{"formula": "pseudobrookite-type Ga₂TiO₅", "xc": "DFT (PBEsol)", "cell volume V (32 atoms) [Å³]": 356.5, "volume per atom [Å³]": 11.14}
{"formula": "intermetallic AuIn", "sg": "I4₁/amd, No. 141", "xc": "HSE06 hybrid DFT", "cell volume V [Å³]": 163.4, "number of formula units Z": 4}
{"formula": "BaCu2(AsO4)2", "sg": "P-1", "xc": "r²SCAN+U", "cell volume V (Z = 1) [Å³]": 192.5}
{"formula": "NaSbO3", "sg": "R3c", "xc": "MACE-MPA-0+D3(BJ) (machine-learned potential)", "cell volume V (hexagonal axes) [Å³]": 347.8, "number of formula units Z": 6, "volume per atom [Å³]": 11.59}